r²SCAN gives MoRh6Zn5 (Cmmm, no. 65) an enthalpy of formation of -0.43 eV/atom.

PBEsol gives In3Ga2AsBi4 (R3m, no. 160) an enthalpy of formation of 0.03 eV/atom.

r²SCAN predicts that Sr5Au2Zn (I4/mcm, no. 140) has an enthalpy of formation of -0.49 eV/atom.

r²SCAN predicts that Y6TcO12 (R-3) has an enthalpy of formation of -3.40 eV/atom.

r2SCAN+rVV10 gives La3AlC3 (Pmma, no. 51) an enthalpy of formation of -0.37 eV/atom.

r²SCAN predicts that Mg4CrS5 (C2/m, no. 12) has an enthalpy of formation of -1.49 eV/atom.

MACE-MPA-0 (machine-learned potential) predicts that CoAu5 (P4/mmm, no. 123) has an enthalpy of formation of 0.10 eV/atom.

r²SCAN gives AlSiO3 (P-31m, no. 162) an enthalpy of formation of -2.94 eV/atom.

r²SCAN predicts that Mg2MnRh9 (P4/mmm, no. 123) has an enthalpy of formation of -0.20 eV/atom.

HSE06+D3 gives LiLa2FeO6 (R-3, no. 148) an enthalpy of formation of -2.66 eV/atom.

PBEsol predicts that Pb4SSe2Te (R3m, no. 160) has an enthalpy of formation of -0.50 eV/atom.

PBEsol gives Mg2TiGeO6 (C2/m, no. 12) an enthalpy of formation of -2.51 eV/atom.

r²SCAN predicts that Ti3CuGa2 (Cmmm, no. 65) has an enthalpy of formation of -0.41 eV/atom.

r²SCAN predicts that Eu3AlVS7 (P63, no. 173) has an enthalpy of formation of -1.82 eV/atom.

HSE06 gives Hg2CdSe3 (Imm2, no. 44) an enthalpy of formation of -0.46 eV/atom.

r²SCAN predicts that PdHf2O6 (P42/mnm, no. 136) has an enthalpy of formation of -2.60 eV/atom.

PET-OMat-S (machine-learned potential) gives SrCaIr2In8 (Pmm2, no. 25) an enthalpy of formation of -0.35 eV/atom.

r2SCAN+rVV10 predicts that C2H4N4O3S (P21/c, no. 14) has an enthalpy of formation of -0.21 eV/atom.

r²SCAN predicts that CuAgSn2N2O2 (Pm, no. 6) has an enthalpy of formation of -0.36 eV/atom.

PBEsol predicts that ordered PbSe0.5S1.5 (Pmc21, no. 26) has an enthalpy of formation of -0.33 eV/atom.

AM05 predicts that V3Co2Pt (P4/mmm, no. 123) has an enthalpy of formation of -0.29 eV/atom.

PBEsol gives CaAgIn4 (Cmcm, no. 63) an enthalpy of formation of -0.28 eV/atom.

PBEsol predicts that Ca2PdSn3 (Cm) has an enthalpy of formation of -0.67 eV/atom.

r2SCAN+rVV10 gives Li2ZnSnTe4 (Pc, no. 7) an enthalpy of formation of -0.64 eV/atom.

PBEsol gives VGeO4 (Pmmn, no. 59) an enthalpy of formation of -2.05 eV/atom.

r²SCAN gives HfTi2Rh3 (P4/mmm, no. 123) an enthalpy of formation of -0.82 eV/atom.

r²SCAN predicts that Ba3AcIr2O9 (P63/mmc) has an enthalpy of formation of -2.27 eV/atom.

r²SCAN predicts that In3Ga2As3Sb2 (Imm2, no. 44) has an enthalpy of formation of -0.29 eV/atom.

r2SCAN+U+rVV10 predicts that KNaFe2I8 (C2/m, no. 12) has an enthalpy of formation of -0.67 eV/atom.

r²SCAN predicts that Hf2TiN2 (C2/m, no. 12) has an enthalpy of formation of -1.61 eV/atom.

r²SCAN predicts that Cs2PbHf2O6 (R3, no. 146) has an enthalpy of formation of -2.70 eV/atom.

PBEsol gives MoTaAlC (P-6m2, no. 187) an enthalpy of formation of -0.39 eV/atom.